Computed values

We ran r2SCAN on LaPd₇Cu₅ in Imm2, #44 and found that its nearest neighbours (Cu–Cu) is 2.49 Å, its nearest neighbours (Pd–Cu) is 2.54 Å and its nearest neighbours (La–Pd) is 3.02 Å.